Sc2HfSe4 (space group Cmmm), wavelength: 633, thickness: 200 by PBEsol → chroma in the L*a*b* color space 6, solar absorptivity of a planar surface 60 %, visible light transmission (VLT) at 200 nm film thickness 0.0 %, spectral bandwidth of optical hyperbolicity 0.00 eV, polarization-dependent reflectance difference (633 nm) 4 points
(PHI3)(PO2I2) (space group P1) by optB86b-vdW → crystallographic density Dx 3.63 g cm⁻³